Compound; Symmetry; Method; Colour parameter L*; a*; b* coordinate in CIELAB colour space; CIE 1976 a,b chroma
tetragonal Ni5HfAs; P4/mmm, tetragonal; r2SCAN; 81; -1; 4; 4